Simulation summary

Calculations on C2 Hg2 I4 S3 (space group P21/c) with r2SCAN+rVV10 yield a ΔE_hull of 137 meV atom⁻¹, an atomisation energy per atom of 2.95 eV/atom, a crystallographic density D_x of 5.28 g cm⁻³ and a formation energy per atom including spin-orbit coupling of -0.042 eV/atom.
Calculations on Ti2 W1 Zn1 (space group P4/mmm) with r²SCAN yield an electric field gradient (EFG) V_zz at titanium nuclei of 1.17 ×10²¹ V/m², an asymmetry parameter of the electric field gradient at Ti of 0.00, an unsigned quadrupole coupling constant (QCC) of Ti of 6.99 MHz, a highest pure quadrupole resonance frequency of titanium of 1.50 MHz, an electric field gradient (EFG) V_zz at tungsten nuclei of 23.7 ×10²¹ V/m² and an asymmetry parameter of the electric field gradient at W of 0.00.
With r2SCAN+rVV10, we obtain for CaIn5S8 (space group F-43m) (remark: metallic, and in good metals electrons carry most of the heat) a B/G of 6.53, a longitudinal speed of sound of 4.22 km/s, a v_t of 1.50 km/s, a mean sound speed of 1.71 km/s, a Debye temperature of 176 K and a κ_ph,min of 0.48 W/(m·K).
Calculations on Rb2KAu3Sb2 (space group R-3m) (at 2 GPa) with r²SCAN yield a V/N of 30.4 Å³/atom.
Calculations on Al1 Au1 La1 (space group P-6m2) with r²SCAN yield an electric field gradient (EFG) V_zz at aluminum nuclei of 2.77 ×10²¹ V/m², an asymmetry parameter of the electric field gradient at Al of 0.00, an unsigned quadrupole coupling constant (QCC) of Al of 9.80 MHz and a highest pure quadrupole resonance frequency of aluminum of 2.94 MHz.
Calculations on In1 La2 N3 (space group Pnma) with r²SCAN yield a V/N of 16.4 Å³/atom.
Calculations on amorphous (Al2O3)0.449(SiO2)0.406(ZrO2)0.145 with r2SCAN+rVV10 (remark: a learned potential made the glass) yield a harmonic heat capacity at 100 K of 0.226 J/(g K), a harmonic heat capacity at 150 K of 0.379 J/(g K), a harmonic heat capacity at 200 K of 0.511 J/(g K), a harmonic heat capacity at 250 K of 0.619 J/(g K), a harmonic heat capacity at 300 K of 0.706 J/(g K) and a harmonic heat capacity at 400 K of 0.830 J/(g K).
Calculations on γ-MgH2 ([010] axis strained by +1.6%, remaining dimensions unchanged) with r2SCAN+D4 yield a hole eff. mass (directional harmonic avg.) of 1.191 m₀, a strain-induced change in total energy of 0.573 meV atom⁻¹ and an applied uniaxial stress (σ > 0 for tension) of 1.436 GPa.
Calculations on Ca3 Ga4 O9 (space group Cmm2) with r²SCAN yield an E_f of -2.57 eV/atom.
Calculations on Ga4 Ni13 Sc6 (space group Im-3m) with r²SCAN yield an unsigned quadrupole coupling constant (QCC) of Ga of 42.8 MHz and a highest pure quadrupole resonance frequency of gallium of 21.4 MHz.
With HSE06, we obtain for Co4 Ga1 Y1 (space group F-43m) (uniaxial strain ε = -3% along [001]) a lowest Γ-point phonon frequency excluding acoustic modes (imaginary reported as negative) of 94.47 cm⁻¹.
With r²SCAN, we obtain for S1 Se3 Te1 Zn5 (space group P1) a cell length a of 4.035 Å, a unit cell dimension b of 5.686 Å and a lattice parameter c of 10.67 Å.
Calculations on an orthorhombic PtF4(110)/tetragonal Ga2Te5(100) junction with r2SCAN+rVV10 yield a separation work of 1.36 J m-2, a shortest interatomic distance across the interface of 1.89 Å and an interfacial dipole shift of 3.08 eV.
With r2SCAN+rVV10, we obtain for a Td-TaIrTe4(001)/tetragonal BaTiO3(100) junction a shortest interatomic distance across the interface of 3.01 Å and an interfacial dipole shift of -0.40 eV.
Calculations on Br3 P1 Sr3 (space group I4132) with r2SCAN+rVV10 yield an E_f of -2.09 eV/atom.
With r2SCAN with spin–orbit coupling, we obtain for Co1 Fe3 (space group Imma) an orbital magnetic moment of cobalt with spins along the a axis of 0.066 Bohr magnetons and a cobalt orbital moment m_orb for S ∥ c of 0.064 Bohr magnetons.
Calculations on the (001) surface of Sr4BiAsO (space group I4mm) with r2SCAN+rVV10 yield a specific surface energy of 0.59 J m-2.
Calculations on MgHfZn2 (space group P4/mmm) with r²SCAN yield a DOS at E_F of 0.45 per eV per atom.
Calculations on C11H11CuNO7 (space group P-1) with r2SCAN+rVV10 yield an electric field gradient (EFG) V_zz at nitrogen nuclei of -5.69 ×10²¹ V/m², an asymmetry parameter of the electric field gradient at N of 0.03, an unsigned quadrupole coupling constant (QCC) of N of 2.81 MHz, a highest pure quadrupole resonance frequency of nitrogen of 2.13 MHz, an electric field gradient (EFG) V_zz at copper nuclei of -15.5 ×10²¹ V/m² and an asymmetry parameter of the electric field gradient at Cu of 0.27.
Calculations on Ba2 Ir1 N2 Rh1 (space group Pmmm) with r²SCAN yield a spectral position of the reflectivity minimum of 470 nm and a reflectance R(λ_dip) of 33 %.
With r²SCAN, we obtain for Ag13 Ga2 (space group P-1) a free-carrier plasma frequency of 6.59 eV, a √⟨v_F²⟩ of 10.5 ×10⁵ m/s, a ρλ of 12.4 ×10⁻¹⁶ Ω m², a smallest principal plasma frequency of 6.33 eV, a ħω_p (max) of 6.93 eV and a ρλ along the most favorable axis of 11.2 ×10⁻¹⁶ Ω m².
Calculations on La4 Rh1 Ru1 (space group P21/c) with r²SCAN yield an average Bader charge of La of 1.01 e, an average Bader charge of Ru of -2.04 e and an average Bader charge of Rh of -2.00 e.
With GGA-PBEsol, we obtain for C2 In1 S1 Zr4 (space group P-6m2) a lowest Γ-point phonon frequency excluding acoustic modes (imaginary reported as negative) of 75.32 cm⁻¹, an e-ph resistivity at 300 K (I ∥ ab) of 18.03 μΩ-cm, a ρ_ph(300 K) along c of 42.28 μΩ-cm, a λ_e-ph of 0.215 and an electron MFP at 300 K of 12.73 nm.
With r²SCAN, we obtain for C3 S6 Ta6 Zr1 (space group C2/m) a DOS at E_F of 0.33 per eV per atom.